At the r2SCAN level, usovite (Ba₂CaMgAl₂F₁₄) (calculated at 300 K) shows an upper cut-off frequency enclosing 50% of the integrated spectral thermal conductivity κ(ω) of 49 1/cm and an upper cut-off frequency enclosing 90% of the integrated spectral thermal conductivity κ(ω) of 260 1/cm.
At the r2SCAN level, SrHfN2 (P4/nmm) (at 600 K) shows an upper cut-off frequency enclosing 50% of the integrated spectral thermal conductivity κ(ω) of 80 1/cm and an upper cut-off frequency enclosing 90% of the integrated spectral thermal conductivity κ(ω) of 523 1/cm.
According to r2SCAN, sodalite-type Sr₄Al₆O₁₂Te (calculated at 300 K) has an upper cut-off frequency enclosing 50% of the integrated spectral thermal conductivity κ(ω) of 123 1/cm and an upper cut-off frequency enclosing 90% of the integrated spectral thermal conductivity κ(ω) of 496 1/cm.
At the r2SCAN+U level, Na2Ti3Cl8 (C2/m) (at 300 K) shows an upper cut-off frequency enclosing 50% of the integrated spectral thermal conductivity κ(ω) of 45 1/cm and an upper cut-off frequency enclosing 90% of the integrated spectral thermal conductivity κ(ω) of 119 1/cm.
At the r2SCAN level, CuGa₃P₂Se₂ (No. 115) (calculated at 600 K) shows an upper cut-off frequency enclosing 50% of the integrated spectral thermal conductivity κ(ω) of 39 1/cm and an upper cut-off frequency enclosing 90% of the integrated spectral thermal conductivity κ(ω) of 107 1/cm.
According to r2SCAN, ZnSiP (C2/m) (at 600 K) has an upper cut-off frequency enclosing 50% of the integrated spectral thermal conductivity κ(ω) of 123 1/cm and an upper cut-off frequency enclosing 90% of the integrated spectral thermal conductivity κ(ω) of 266 1/cm.
According to r2SCAN+rVV10, Sr₃Ge₂P₄ (No. 14) (calculated at 300 K) has an upper cut-off frequency enclosing 50% of the integrated spectral thermal conductivity κ(ω) of 47 1/cm and an upper cut-off frequency enclosing 90% of the integrated spectral thermal conductivity κ(ω) of 85 1/cm.
At the r2SCAN+rVV10 level, Zn₃In₂Se₆ (No. 146) (calculated at 300 K) shows an upper cut-off frequency enclosing 50% of the integrated spectral thermal conductivity κ(ω) of 30 1/cm and an upper cut-off frequency enclosing 90% of the integrated spectral thermal conductivity κ(ω) of 59 1/cm.
At the r2SCAN+rVV10 level, La₂Hf₂O₅Te₂ (No. 139) (calculated at 600 K) shows an upper cut-off frequency enclosing 50% of the integrated spectral thermal conductivity κ(ω) of 56 1/cm and an upper cut-off frequency enclosing 90% of the integrated spectral thermal conductivity κ(ω) of 273 1/cm.
According to r2SCAN+rVV10, Cs₂Pd₃Se₄ (No. 69) (calculated at 300 K) has an upper cut-off frequency enclosing 50% of the integrated spectral thermal conductivity κ(ω) of 39 1/cm and an upper cut-off frequency enclosing 90% of the integrated spectral thermal conductivity κ(ω) of 103 1/cm.
At the r2SCAN+rVV10 level, 4H-stannic selenide (calculated at 600 K) shows an upper cut-off frequency enclosing 50% of the integrated spectral thermal conductivity κ(ω) of 49 1/cm and an upper cut-off frequency enclosing 90% of the integrated spectral thermal conductivity κ(ω) of 111 1/cm.
At the r2SCAN level, 211 MAX phase Ta₂AlC (calculated at 300 K) shows an upper cut-off frequency enclosing 50% of the integrated spectral thermal conductivity κ(ω) of 110 1/cm and an upper cut-off frequency enclosing 90% of the integrated spectral thermal conductivity κ(ω) of 170 1/cm.
According to r2SCAN, AgCuAl2O4 (P-6m2) (at 600 K) has an upper cut-off frequency enclosing 50% of the integrated spectral thermal conductivity κ(ω) of 163 1/cm and an upper cut-off frequency enclosing 90% of the integrated spectral thermal conductivity κ(ω) of 429 1/cm.
At the r2SCAN level, Gd₂Zn(SO₄)₂(TeO₃)₂ (No. 2) (calculated at 300 K) shows an upper cut-off frequency enclosing 50% of the integrated spectral thermal conductivity κ(ω) of 39 1/cm.
At the r2SCAN+U level, GeVO₄ (No. 65) (calculated at 600 K) shows an upper cut-off frequency enclosing 50% of the integrated spectral thermal conductivity κ(ω) of 138 1/cm and an upper cut-off frequency enclosing 90% of the integrated spectral thermal conductivity κ(ω) of 353 1/cm.
At the r2SCAN level, Mn₂SiSe₄ (No. 62) (calculated at 300 K) shows an upper cut-off frequency enclosing 50% of the integrated spectral thermal conductivity κ(ω) of 39 1/cm and an upper cut-off frequency enclosing 90% of the integrated spectral thermal conductivity κ(ω) of 108 1/cm.
At the r2SCAN level, Ba6ZnRu2O12 (C2/m) (at 300 K) shows an upper cut-off frequency enclosing 50% of the integrated spectral thermal conductivity κ(ω) of 48 1/cm and an upper cut-off frequency enclosing 90% of the integrated spectral thermal conductivity κ(ω) of 132 1/cm.
According to r2SCAN+rVV10, AgScZrSe₄ (No. 74) (calculated at 300 K) has an upper cut-off frequency enclosing 50% of the integrated spectral thermal conductivity κ(ω) of 30 1/cm and an upper cut-off frequency enclosing 90% of the integrated spectral thermal conductivity κ(ω) of 129 1/cm.
At the r2SCAN+rVV10 level, BaSr₂CaSb₂O (No. 107) (calculated at 600 K) shows an upper cut-off frequency enclosing 50% of the integrated spectral thermal conductivity κ(ω) of 41 1/cm and an upper cut-off frequency enclosing 90% of the integrated spectral thermal conductivity κ(ω) of 134 1/cm.
At the r2SCAN+U level, CuCr2O4 (I41/amd) (at 600 K) shows an upper cut-off frequency enclosing 50% of the integrated spectral thermal conductivity κ(ω) of 86 1/cm and an upper cut-off frequency enclosing 90% of the integrated spectral thermal conductivity κ(ω) of 320 1/cm.
At the r2SCAN level, Nb₃Au₂ (No. 139) (calculated at 600 K) shows an upper cut-off frequency enclosing 50% of the integrated spectral thermal conductivity κ(ω) of 51 1/cm and an upper cut-off frequency enclosing 90% of the integrated spectral thermal conductivity κ(ω) of 160 1/cm.
According to r2SCAN, SrMg₂P₂ (No. 164) (calculated at 600 K) has an upper cut-off frequency enclosing 50% of the integrated spectral thermal conductivity κ(ω) of 69 1/cm and an upper cut-off frequency enclosing 90% of the integrated spectral thermal conductivity κ(ω) of 197 1/cm.
At the r2SCAN level, CaMn2P2 (P-3m1) (at 300 K) shows an upper cut-off frequency enclosing 50% of the integrated spectral thermal conductivity κ(ω) of 72 1/cm and an upper cut-off frequency enclosing 90% of the integrated spectral thermal conductivity κ(ω) of 140 1/cm.
According to r2SCAN, Zn₃Sn₂O₇ (No. 36) (calculated at 300 K) has an upper cut-off frequency enclosing 50% of the integrated spectral thermal conductivity κ(ω) of 57 1/cm and an upper cut-off frequency enclosing 90% of the integrated spectral thermal conductivity κ(ω) of 169 1/cm.
At the r2SCAN level, orthorhombic samarium trifluoride (calculated at 600 K) shows an upper cut-off frequency enclosing 50% of the integrated spectral thermal conductivity κ(ω) of 64 1/cm and an upper cut-off frequency enclosing 90% of the integrated spectral thermal conductivity κ(ω) of 188 1/cm.
At the r2SCAN+rVV10 level, CrSbS3 (Pnma) (at 600 K) shows an upper cut-off frequency enclosing 50% of the integrated spectral thermal conductivity κ(ω) of 75 1/cm and an upper cut-off frequency enclosing 90% of the integrated spectral thermal conductivity κ(ω) of 177 1/cm.
At the r2SCAN level, DyMoO₄F (No. 14) (calculated at 300 K) shows an upper cut-off frequency enclosing 50% of the integrated spectral thermal conductivity κ(ω) of 44 1/cm and an upper cut-off frequency enclosing 90% of the integrated spectral thermal conductivity κ(ω) of 220 1/cm.
At the r2SCAN+rVV10 level, CdSe (cadmium(II) selenide) (No. 160) (calculated at 300 K) shows an upper cut-off frequency enclosing 50% of the integrated spectral thermal conductivity κ(ω) of 29 1/cm and an upper cut-off frequency enclosing 90% of the integrated spectral thermal conductivity κ(ω) of 75 1/cm.
At the r2SCAN level, CaWO₄ (calcium wolframate) (No. 13) (calculated at 600 K) shows an upper cut-off frequency enclosing 50% of the integrated spectral thermal conductivity κ(ω) of 72 1/cm and an upper cut-off frequency enclosing 90% of the integrated spectral thermal conductivity κ(ω) of 636 1/cm.
At the r2SCAN+rVV10 level, Ag₃TaSe₂S₂ (No. 35) (calculated at 300 K) shows an upper cut-off frequency enclosing 50% of the integrated spectral thermal conductivity κ(ω) of 20 1/cm and an upper cut-off frequency enclosing 90% of the integrated spectral thermal conductivity κ(ω) of 46 1/cm.
According to r2SCAN, Ba2YTaO6 (I4/m) (at 300 K) has an upper cut-off frequency enclosing 50% of the integrated spectral thermal conductivity κ(ω) of 123 1/cm and an upper cut-off frequency enclosing 90% of the integrated spectral thermal conductivity κ(ω) of 322 1/cm.
At the r2SCAN level, CrB-type ScSi (Cmcm) (at 300 K) shows an upper cut-off frequency enclosing 50% of the integrated spectral thermal conductivity κ(ω) of 136 1/cm and an upper cut-off frequency enclosing 90% of the integrated spectral thermal conductivity κ(ω) of 219 1/cm.